DFT results

Within PBEsol, CrB-type titanium monoboride (TiB) is found to have a lowest zone-center optical phonon frequency (negative if imaginary) of 313.8 cm⁻¹, a mean linear thermal expansivity at 300 K of 5.610 ×10⁻⁶ K⁻¹, a Grüneisen γ(300 K) of 1.277, an isobaric heat capacity at 300 K of 36.10 J/(mol K) and a S_298.15 of 27.58 J/(mol K). Experimentally, TiB (Pnma) has a linear thermal expansion coefficient of 8.6 10⁻⁶/K and a standard entropy of 24.24 J/(mol K) (298 K).
Sc$_2$Pt$_2$Zn$_3$ (space group No. 12) was studied in r2SCAN, where its E$_{hull}$ equals 32 meV/atom, its atomisation energy per atom equals 4.25 eV/atom, its DOS(E$_F$) equals 0.49 per eV per atom, its unrenormalized Sommerfeld coefficient γ$_0$ equals 8.12 mJ/(mol K²), its ρ$_{calc}$ equals 9.51 g/cm3 and its SOC-corrected formation energy equals -0.839 eV/atom.